Computed values

* Zr₆As₂S (C2/m): r2SCAN intraband plasma frequency 2.55 eV, Fermi velocity vF (rms) 2.55 ×10⁵ m/s, figure of merit ρ0λ 21.4 ×10⁻¹⁶ Ω m², smallest principal plasma frequency 2.07 eV, max. plasma freq. 2.77 eV, figure of merit ρλ along the optimal transport axis 17.9 ×10⁻¹⁶ Ω m²
* Hf₂TiC₃ (hafnium titanium carbide) (Pnma): r2SCAN intraband plasma frequency 3.29 eV, Fermi velocity vF (rms) 6.26 ×10⁵ m/s, figure of merit ρ0λ 30.4 ×10⁻¹⁶ Ω m², smallest principal plasma frequency 3.15 eV, max. plasma freq. 3.39 eV, figure of merit ρλ along the optimal transport axis 29.1 ×10⁻¹⁶ Ω m²
* Ti₈Al₃ intermetallic (C2/m): r2SCAN intraband plasma frequency 1.74 eV, Fermi velocity vF (rms) 1.71 ×10⁵ m/s, figure of merit ρ0λ 30.3 ×10⁻¹⁶ Ω m², smallest principal plasma frequency 1.14 eV, max. plasma freq. 2.21 eV, figure of merit ρλ along the optimal transport axis 19.9 ×10⁻¹⁶ Ω m²
* Sr₂Ir₄ZnSb₃ (strontium iridium zinc antimonide) (P-4m2): r2SCAN intraband plasma frequency 3.24 eV, Fermi velocity vF (rms) 3.66 ×10⁵ m/s, figure of merit ρ0λ 20.8 ×10⁻¹⁶ Ω m², smallest principal plasma frequency 2.37 eV, max. plasma freq. 3.60 eV, figure of merit ρλ along the optimal transport axis 17.2 ×10⁻¹⁶ Ω m²
* CaRuPdSi₂ (calcium ruthenium palladium silicide) (I-4m2): r2SCAN intraband plasma frequency 4.38 eV, Fermi velocity vF (rms) 6.42 ×10⁵ m/s, figure of merit ρ0λ 16.7 ×10⁻¹⁶ Ω m², smallest principal plasma frequency 4.08 eV, max. plasma freq. 4.92 eV, figure of merit ρλ along the optimal transport axis 14.1 ×10⁻¹⁶ Ω m²
* Y2Ni3Ge2 (C2/m): r2SCAN intraband plasma frequency 3.45 eV, Fermi velocity vF (rms) 3.80 ×10⁵ m/s, figure of merit ρ0λ 16.7 ×10⁻¹⁶ Ω m², smallest principal plasma frequency 2.22 eV, max. plasma freq. 4.68 eV, figure of merit ρλ along the optimal transport axis 9.56 ×10⁻¹⁶ Ω m²
* TaFeNiPt (Pmmm): r2SCAN intraband plasma frequency 3.37 eV, Fermi velocity vF (rms) 2.87 ×10⁵ m/s, figure of merit ρ0λ 13.4 ×10⁻¹⁶ Ω m², smallest principal plasma frequency 2.37 eV, max. plasma freq. 4.15 eV, figure of merit ρλ along the optimal transport axis 9.17 ×10⁻¹⁶ Ω m²
* Mg₂Al₃ intermetallic (R-3m): r2SCAN intraband plasma frequency 8.72 eV, Fermi velocity vF (rms) 12.2 ×10⁵ m/s, figure of merit ρ0λ 8.38 ×10⁻¹⁶ Ω m², smallest principal plasma frequency 8.63 eV, max. plasma freq. 8.77 eV, figure of merit ρλ along the optimal transport axis 8.36 ×10⁻¹⁶ Ω m²
* Ca₂BiPdO₆ (calcium bismuth palladium oxide) (P2₁/c): r2SCAN intraband plasma frequency 2.16 eV, Fermi velocity vF (rms) 3.17 ×10⁵ m/s, figure of merit ρ0λ 34.1 ×10⁻¹⁶ Ω m², smallest principal plasma frequency 1.94 eV, max. plasma freq. 2.27 eV, figure of merit ρλ along the optimal transport axis 30.8 ×10⁻¹⁶ Ω m²
* Ca2Cu2Zn (C2/c): r2SCAN intraband plasma frequency 3.92 eV, Fermi velocity vF (rms) 5.14 ×10⁵ m/s, figure of merit ρ0λ 18.4 ×10⁻¹⁶ Ω m², smallest principal plasma frequency 3.53 eV, max. plasma freq. 4.56 eV, figure of merit ρλ along the optimal transport axis 14.1 ×10⁻¹⁶ Ω m²
* Ba₃MgGa intermetallic (Cmcm): r²SCAN+rVV10 intraband plasma frequency 2.55 eV, Fermi velocity vF (rms) 4.18 ×10⁵ m/s, figure of merit ρ0λ 33.2 ×10⁻¹⁶ Ω m², smallest principal plasma frequency 1.19 eV, max. plasma freq. 3.07 eV, figure of merit ρλ along the optimal transport axis 22.6 ×10⁻¹⁶ Ω m²
* LaCu₄Al₆ intermetallic (P-6m2): r2SCAN intraband plasma frequency 4.34 eV, Fermi velocity vF (rms) 6.82 ×10⁵ m/s, figure of merit ρ0λ 19.2 ×10⁻¹⁶ Ω m², smallest principal plasma frequency 3.71 eV, max. plasma freq. 5.38 eV, figure of merit ρλ along the optimal transport axis 13.3 ×10⁻¹⁶ Ω m²
* Sr₂Ni₁₅Cu₂ intermetallic (R-3m): r2SCAN intraband plasma frequency 3.24 eV, Fermi velocity vF (rms) 2.31 ×10⁵ m/s, figure of merit ρ0λ 15.4 ×10⁻¹⁶ Ω m², smallest principal plasma frequency 3.17 eV, max. plasma freq. 3.28 eV, figure of merit ρλ along the optimal transport axis 15.3 ×10⁻¹⁶ Ω m²
* Rh₄Zn₃Si (rhodium zinc silicide) (I4/mmm): r2SCAN intraband plasma frequency 5.95 eV, Fermi velocity vF (rms) 8.09 ×10⁵ m/s, figure of merit ρ0λ 11.9 ×10⁻¹⁶ Ω m², smallest principal plasma frequency 5.72 eV, max. plasma freq. 6.06 eV, figure of merit ρλ along the optimal transport axis 11.4 ×10⁻¹⁶ Ω m²
* Y₅MgGa₄ intermetallic (P4/mmm): r2SCAN intraband plasma frequency 3.12 eV, Fermi velocity vF (rms) 4.27 ×10⁵ m/s, figure of merit ρ0λ 24.3 ×10⁻¹⁶ Ω m², smallest principal plasma frequency 2.41 eV, max. plasma freq. 3.42 eV, figure of merit ρλ along the optimal transport axis 20.2 ×10⁻¹⁶ Ω m²
* Ti₂NiIr₂CuGa₂ (P-4m2): r2SCAN intraband plasma frequency 2.51 eV, Fermi velocity vF (rms) 2.76 ×10⁵ m/s, figure of merit ρ0λ 23.4 ×10⁻¹⁶ Ω m², smallest principal plasma frequency 2.27 eV, max. plasma freq. 2.62 eV, figure of merit ρλ along the optimal transport axis 22.0 ×10⁻¹⁶ Ω m²
* MnRuIr₂ intermetallic (I4/mmm): r2SCAN intraband plasma frequency 5.12 eV, Fermi velocity vF (rms) 4.34 ×10⁵ m/s, figure of merit ρ0λ 8.87 ×10⁻¹⁶ Ω m², smallest principal plasma frequency 2.88 eV, max. plasma freq. 5.93 eV, figure of merit ρλ along the optimal transport axis 6.70 ×10⁻¹⁶ Ω m²
* NiIn₂SnTe (nickel indium tin telluride) (P4/mmm): r²SCAN+rVV10 intraband plasma frequency 2.86 eV, Fermi velocity vF (rms) 6.06 ×10⁵ m/s, figure of merit ρ0λ 37.8 ×10⁻¹⁶ Ω m², smallest principal plasma frequency 2.62 eV, max. plasma freq. 3.30 eV, figure of merit ρλ along the optimal transport axis 29.3 ×10⁻¹⁶ Ω m²
* Ni3Pt4Al (I4/mmm): r2SCAN intraband plasma frequency 4.59 eV, Fermi velocity vF (rms) 3.74 ×10⁵ m/s, figure of merit ρ0λ 10.7 ×10⁻¹⁶ Ω m², smallest principal plasma frequency 3.99 eV, max. plasma freq. 4.87 eV, figure of merit ρλ along the optimal transport axis 9.33 ×10⁻¹⁶ Ω m²
* La₃Mg₂Al intermetallic (P4/mmm): r2SCAN intraband plasma frequency 2.38 eV, Fermi velocity vF (rms) 2.85 ×10⁵ m/s, figure of merit ρ0λ 28.0 ×10⁻¹⁶ Ω m², smallest principal plasma frequency 2.11 eV, max. plasma freq. 2.51 eV, figure of merit ρλ along the optimal transport axis 24.8 ×10⁻¹⁶ Ω m²
* Nb₄NiBi₂ intermetallic (I4/mcm): r2SCAN intraband plasma frequency 2.68 eV, Fermi velocity vF (rms) 2.49 ×10⁵ m/s, figure of merit ρ0λ 18.2 ×10⁻¹⁶ Ω m², smallest principal plasma frequency 2.09 eV, max. plasma freq. 3.59 eV, figure of merit ρλ along the optimal transport axis 10.7 ×10⁻¹⁶ Ω m²
* Sr12RhPd6 (R-3): r2SCAN intraband plasma frequency 1.75 eV, Fermi velocity vF (rms) 2.84 ×10⁵ m/s, figure of merit ρ0λ 50.4 ×10⁻¹⁶ Ω m², smallest principal plasma frequency 1.72 eV, max. plasma freq. 1.76 eV, figure of merit ρλ along the optimal transport axis 49.4 ×10⁻¹⁶ Ω m²
* VMoMnFeAl (R3m): r2SCAN intraband plasma frequency 1.14 eV, Fermi velocity vF (rms) 1.79 ×10⁵ m/s, figure of merit ρ0λ 70.9 ×10⁻¹⁶ Ω m², smallest principal plasma frequency 0.64 eV, max. plasma freq. 1.33 eV, figure of merit ρλ along the optimal transport axis 54.4 ×10⁻¹⁶ Ω m²
* Y₂Mn₄Zn₃C₃ (yttrium manganese zinc carbide) (C2/c): r2SCAN intraband plasma frequency 1.55 eV, Fermi velocity vF (rms) 1.90 ×10⁵ m/s, figure of merit ρ0λ 44.6 ×10⁻¹⁶ Ω m², smallest principal plasma frequency 1.23 eV, max. plasma freq. 1.74 eV, figure of merit ρλ along the optimal transport axis 35.7 ×10⁻¹⁶ Ω m²
* Ru₂PtGa₃ intermetallic (Cmmm): r2SCAN intraband plasma frequency 4.97 eV, Fermi velocity vF (rms) 7.98 ×10⁵ m/s, figure of merit ρ0λ 16.4 ×10⁻¹⁶ Ω m², smallest principal plasma frequency 4.37 eV, max. plasma freq. 5.55 eV, figure of merit ρλ along the optimal transport axis 13.4 ×10⁻¹⁶ Ω m²
* Zr₂Cr₃Si (zirconium chromium silicide) (Cmcm): r2SCAN intraband plasma frequency 2.35 eV, Fermi velocity vF (rms) 2.25 ×10⁵ m/s, figure of merit ρ0λ 21.5 ×10⁻¹⁶ Ω m², smallest principal plasma frequency 1.54 eV, max. plasma freq. 2.76 eV, figure of merit ρλ along the optimal transport axis 16.0 ×10⁻¹⁶ Ω m²
* LuNiAl intermetallic (P-62m): r2SCAN intraband plasma frequency 4.41 eV, Fermi velocity vF (rms) 4.44 ×10⁵ m/s, figure of merit ρ0λ 12.0 ×10⁻¹⁶ Ω m², smallest principal plasma frequency 3.62 eV, max. plasma freq. 5.67 eV, figure of merit ρλ along the optimal transport axis 7.35 ×10⁻¹⁶ Ω m²
* Sr₃PdSn₃Bi₂ intermetallic (P-62m): r²SCAN+rVV10 intraband plasma frequency 3.94 eV, Fermi velocity vF (rms) 6.15 ×10⁵ m/s, figure of merit ρ0λ 21.1 ×10⁻¹⁶ Ω m², smallest principal plasma frequency 3.58 eV, max. plasma freq. 4.11 eV, figure of merit ρλ along the optimal transport axis 19.5 ×10⁻¹⁶ Ω m²
* Ag₇SbTe₆ (R3): r²SCAN+rVV10 intraband plasma frequency 2.15 eV, Fermi velocity vF (rms) 2.99 ×10⁵ m/s, figure of merit ρ0λ 33.9 ×10⁻¹⁶ Ω m², smallest principal plasma frequency 1.70 eV, max. plasma freq. 2.35 eV, figure of merit ρλ along the optimal transport axis 29.7 ×10⁻¹⁶ Ω m²
* Sr₄Zn₃Si (strontium zinc silicide) (Pmm2): r2SCAN intraband plasma frequency 2.65 eV, Fermi velocity vF (rms) 3.59 ×10⁵ m/s, figure of merit ρ0λ 27.8 ×10⁻¹⁶ Ω m², smallest principal plasma frequency 1.25 eV, max. plasma freq. 3.38 eV, figure of merit ρλ along the optimal transport axis 18.3 ×10⁻¹⁶ Ω m²
* Sc6GaS4 (Cmcm): r2SCAN intraband plasma frequency 2.38 eV, Fermi velocity vF (rms) 2.78 ×10⁵ m/s, figure of merit ρ0λ 26.5 ×10⁻¹⁶ Ω m², smallest principal plasma frequency 1.91 eV, max. plasma freq. 2.65 eV, figure of merit ρλ along the optimal transport axis 22.3 ×10⁻¹⁶ Ω m²
* Cs4NaHg3F12 (Im-3m): r2SCAN intraband plasma frequency 1.27 eV, Fermi velocity vF (rms) 2.07 ×10⁵ m/s, figure of merit ρ0λ 67.9 ×10⁻¹⁶ Ω m², charge-current spin polarization Pj -100 %